First-principles data

Compound	Space group	Functional	Remark	Result
SrZnBi2	I4/mmm	r2SCAN+SOC	The undoped crystal's own electrons and holes change the coefficient by 10 μV/K or more up to 10²⁰ per cm³ at 300 K, up to 10²¹ at 600 K and up to 10²¹ at 900 K, and the second set's often at heavier doping and lower temperature too. Those values, of which some even have their sign reversed, hang on the overlap, and on giving electrons and holes the same relaxation time. r2SCAN can close a real gap. HSE06 gives these bands no gap	intrinsic Seebeck coefficient at room temperature with DOS scattering 9 μV K⁻¹; intrinsic Seebeck coefficient at 600 K with DOS scattering -29 μV K⁻¹; intrinsic Seebeck coefficient at 900 K with DOS scattering -51 μV K⁻¹
orthorhombic antiperovskite Ca3SiO	Pnma	r2SCAN+SOC	The undoped crystal's own electrons and holes change the coefficient by 10 μV/K or more up to 10¹⁸ per cm³ at 600 K and up to 10¹⁹ at 900 K, and the second set's often at heavier doping and lower temperature too. Those values hang on the gap, and on giving electrons and holes the same relaxation time. r2SCAN usually makes a gap too narrow. HSE06 gives these bands a gap of 0.62 eV	intrinsic Seebeck coefficient at 600 K with DOS scattering -38 μV K⁻¹; intrinsic Seebeck coefficient at 900 K with DOS scattering -13 μV K⁻¹
SbS2	C2/m	r2SCAN+SOC	-	intrinsic Seebeck coefficient at 600 K with DOS scattering 116 μV K⁻¹; intrinsic Seebeck coefficient at 900 K with DOS scattering -84 μV K⁻¹
InTe	R-3m	HSE06+SOC	-	intrinsic Seebeck coefficient at 600 K with DOS scattering 256 μV K⁻¹; intrinsic Seebeck coefficient at 900 K with DOS scattering 135 μV K⁻¹
Ca4GeSi	R-3m	r2SCAN+SOC	The undoped crystal's own electrons and holes change the coefficient by 10 μV/K or more up to 10¹⁹ per cm³ at 600 K and up to 10²⁰ at 900 K, and the second set's often at heavier doping and lower temperature too. Those values, of which some even have their sign reversed, hang on the gap, and on giving electrons and holes the same relaxation time. r2SCAN usually makes a gap too narrow	intrinsic Seebeck coefficient at 600 K with DOS scattering -624 μV K⁻¹; intrinsic Seebeck coefficient at 900 K with DOS scattering -413 μV K⁻¹
stetindite (CeSiO4)	-	r2SCAN+SOC	-	intrinsic Seebeck coefficient at 900 K with DOS scattering 1031 μV K⁻¹
Cd2TeS	I-42d	r2SCAN+SOC	-	intrinsic Seebeck coefficient at 600 K with DOS scattering -932 μV K⁻¹; intrinsic Seebeck coefficient at 900 K with DOS scattering -618 μV K⁻¹
BaTiN2	P4/nmm	r2SCAN+SOC	The undoped crystal's own electrons and holes change the coefficient by 10 μV/K or more up to 10¹⁸ per cm³ at 900 K, and the second set's often at heavier doping and lower temperature too. Those values hang on the gap, and on giving electrons and holes the same relaxation time. r2SCAN usually makes a gap too narrow. HSE06 gives these bands a gap of 1.74 eV	intrinsic Seebeck coefficient at 600 K with DOS scattering -823 μV K⁻¹; intrinsic Seebeck coefficient at 900 K with DOS scattering -555 μV K⁻¹
OsSbTe	P21/c	r2SCAN+SOC	The undoped crystal's own electrons and holes change the coefficient by 10 μV/K or more up to 10¹⁹ per cm³ at 900 K, and the second set's often at heavier doping and lower temperature too. Those values hang on the gap, and on giving electrons and holes the same relaxation time. r2SCAN usually makes a gap too narrow. HSE06 gives these bands a gap of 1.34 eV	intrinsic Seebeck coefficient at 600 K with DOS scattering -340 μV K⁻¹; intrinsic Seebeck coefficient at 900 K with DOS scattering -190 μV K⁻¹
Cu2CdGeSeS3	Cm	HSE06+SOC	-	intrinsic Seebeck coefficient at 900 K with DOS scattering -765 μV K⁻¹
SnGe7Te8	R3m	r2SCAN+SOC	The undoped crystal's own electrons and holes change the coefficient by 10 μV/K or more up to 10¹⁸ per cm³ at 600 K and up to 10¹⁹ at 900 K, and the second set's often at heavier doping and lower temperature too. Those values hang on the gap, and on giving electrons and holes the same relaxation time. r2SCAN usually makes a gap too narrow. HSE06 gives these bands a gap of 0.53 eV	intrinsic Seebeck coefficient at room temperature with DOS scattering 399 μV K⁻¹; intrinsic Seebeck coefficient at 600 K with DOS scattering 119 μV K⁻¹; intrinsic Seebeck coefficient at 900 K with DOS scattering 84 μV K⁻¹
lead telluride (Pb2Te3)	C2/c	HSE06+SOC	-	intrinsic Seebeck coefficient at room temperature with DOS scattering -112 μV K⁻¹; intrinsic Seebeck coefficient at 600 K with DOS scattering -147 μV K⁻¹; intrinsic Seebeck coefficient at 900 K with DOS scattering -100 μV K⁻¹